Calculated properties

[r2SCAN] B2 Ni1 W1 (space group Pnma): ε_2^inter(3 eV) = 15, ε_2^inter(5 eV) = 12
[r2SCAN] In1 Na2 Pt3 (space group R-3m): ε_2^inter(3 eV) = 11, ε_2^inter(5 eV) = 4.0